{"formula": "cubic CuPt6Cr", "sg": "Fm-3m", "xc": "PBEsol+DMFT", "largest persistent d-electron local moment in the paramagnet [μ_B]": 3.453, "largest instantaneous d-shell magnetic moment [μ_B]": 3.712}
{"formula": "tetragonal Ni3P(110)/cubic Cu2O(110) junction", "xc": "r2SCAN+rVV10", "minimum distance across the interface d_min [Å]": 2.08}
{"formula": "tetragonal Bi2Pt2HfMg (110)", "sg": "I-42d", "case": "9.1 Å film", "xc": "DFT-PBEsol", "workfunction [eV]": 4.12}
{"formula": "triclinic IrTaP3O12", "sg": "P1", "xc": "r2SCAN and HSE06", "largest ωLO among the polar modes [cm⁻¹]": 1247}
{"formula": "monoclinic BiAs2GaSe2Te4", "sg": "Pm", "xc": "MVS", "calculated Eg^dir [eV]": 0.387}
{"formula": "monoclinic Mo2Pu2C3", "sg": "C2/m", "xc": "r2SCAN, with independent particles", "extinction coefficient k of the film at 193 nm": 2.24, "film n at 193 nm": 1.94, "absorber thickness for OD = 3 at λ = 193 nm [nm]": 47}
{"formula": "Fe3Co3PdNi5", "sg": "Pmm2", "case": "at 12 GPa", "xc": "DFT-PBEsol", "distance from cobalt to the furthest atom in its first coordination sphere [Å]": 2.530, "relative volume variation [%]": -4.682}
{"formula": "RbInGa2Br8", "sg": "P-3", "xc": "r2SCAN+rVV10", "energy above the convex hull [meV per atom]": 26, "cohesive energy Ec [eV atom⁻¹]": 2.89, "theoretical density [g/cm³]": 3.84}
{"formula": "monoclinic ordered Ba0.2Sr0.8O", "sg": "C2/m", "case": "p-type conduction", "xc": "r2SCAN + spin-orbit coupling", "maximum power factor per unit relaxation time (PF/τ) at room temperature [×10¹⁰ W/(m K² s)]": 17, "maximum power factor per unit relaxation time (PF/τ) at 600 K [×10¹⁰ W/(m K² s)]": 23, "maximum power factor per unit relaxation time (PF/τ) at 900 K [×10¹⁰ W/(m K² s)]": 23}
{"formula": "Ba2P7I", "sg": "P21/m", "xc": "r2SCAN+rVV10", "pressure derivative of the band gap [meV/GPa]": -119, "calculated hydrostatic deformation potential of the gap (dE_g/dlnV) [eV]": 3.88, "calculated volume deformation potential of the minimum direct band gap [eV]": 3.11, "B [GPa]": 32.7}
{"formula": "tetragonal ZnCdGe2As4", "sg": "I-4", "case": "Si substitutional on Ge (site 2 of 2), 1 in 8", "xc": "DFT-PBEsol", "substitution energy [eV]": -0.14}
{"formula": "rhombohedral WSSe", "sg": "R3m", "case": "+1.5% biaxial strain in the (0001) plane, other dimensions held", "xc": "GFN1-xTB (tight binding)", "remark": "doubtful: it relaxed to a cell whose proportions differ from the given one's by over 8%", "lowest optical-branch frequency at the BZ center (negative for an imaginary mode) [cm⁻¹]": 210.5}